Simulation summary

With r²SCAN, we obtain for HfTiV2Se8 (Cmm2) a volume of the unit cell of 548.1 Å³ and a number of atoms in the cell of 24.
With MACE-MPA-0 (machine-learned potential), we obtain for orthorhombic VOS (Pmn21) (remark: doubtful: it relaxed to a cell whose proportions differ from the given one's by over 8%) a volume of the unit cell of 91.52 Å³, a number of atoms in the cell of 6 and a volume per atom of 15.25 Å³.
Calculations on hexagonal W3Zn2O8 (P63mc) with r²SCAN yield a volume of the unit cell of 288.6 Å³ and a number of atoms in the cell of 26.
Calculations on cubic RhAuRb2F6 (Fm-3m) with r²SCAN+rVV10 yield a volume of the unit cell (40 atoms) of 656.4 Å³.
With vdW-DF, we obtain for cubic RhYLiAs (F-43m) a volume of the unit cell of 281.3 Å³ and a number of formula units Z of 4.
Calculations on trigonal SnB2O3F2 (P31m) with rVV10 yield a volume of the unit cell (Z = 1) of 84.91 Å³.
With r²SCAN, we obtain for MoAl4 (Cm) a volume of the unit cell (Z = 6) of 473.7 Å³.
Calculations on minium (trilead tetraoxide) with r²SCAN+D4 yield a volume of the unit cell (Z = 4) of 527.5 Å³ and a volume per atom of 18.84 Å³.
With r²SCAN, we obtain for kesterite CZGeS a volume of the unit cell of 296.5 Å³ and a number of formula units Z of 2.
Calculations on zinc-blende gallium monophosphide with PBEsol+D3(BJ) yield a volume of the unit cell (Z = 4) of 156.4 Å³.
Calculations on monoclinic metaboric acid (HBO2) (P21) with r²SCAN yield a volume of the unit cell of 110.2 Å³ and a number of formula units Z of 4.
Calculations on Ta2Cr3Co (R-3m) with GGA-PBEsol yield a volume of the unit cell (hexagonal axes) of 235.9 Å³, a number of formula units Z of 3 and a volume per atom of 13.10 Å³.
Calculations on hexagonal CuLa3GeSe7 (P63) with r²SCAN0 yield a volume of the unit cell of 619.2 Å³ and a number of formula units Z of 2.
With SevenNet-l3i5 (machine-learned potential), we obtain for monoclinic Al6In3BC2 (C2/m) a volume of the unit cell (Z = 2) of 425.2 Å³.
Calculations on triclinic Mn7Ag8PoF48 (P1) with r²SCAN yield a volume of the unit cell (64 atoms) of 839.0 Å³.
With SevenNet-0 (machine-learned potential), we obtain for monoclinic Cd3Zn2MgO6 (Cm) a volume of the unit cell of 348.1 Å³, a number of formula units Z of 2 and a volume per atom of 14.51 Å³.
Calculations on tetragonal Au2Sc2Mg (P4/mbm) with PET-OMat-S (machine-learned potential) yield a volume of the unit cell (10 atoms) of 207.5 Å³ and a volume per atom of 20.75 Å³.
Calculations on orthorhombic Cs5Cl3Br2 (Cmmm) with MACE-MPA-0 (machine-learned potential) yield a volume of the unit cell of 782.5 Å³ and a number of atoms in the cell of 20.
With HSE, we obtain for CuMoF5 (C2/c) a volume of the unit cell (28 atoms) of 398.4 Å³ and a volume per atom of 14.23 Å³.
With r²SCAN, we obtain for cubic Ni2Mg (Fd-3m) a volume of the unit cell of 306.5 Å³ and a number of atoms in the cell of 24.
With MACE-MPA-0 (machine-learned potential), we obtain for LaScO3 (P3m1) a volume of the unit cell of 71.29 Å³, a number of formula units Z of 1 and a volume per atom of 14.26 Å³.
With GGA-PBEsol, we obtain for orthorhombic NbTaCN (Pmm2) a volume of the unit cell of 87.63 Å³, a number of atoms in the cell of 8 and a volume per atom of 10.95 Å³.
With r²SCAN+rVV10, we obtain for cubic Tl3OI (Pm-3m) a volume of the unit cell (Z = 1) of 145.3 Å³.
With LDA, we obtain for monoclinic ZrTeS4 (C2/m) a volume of the unit cell of 267.0 Å³ and a number of formula units Z of 2.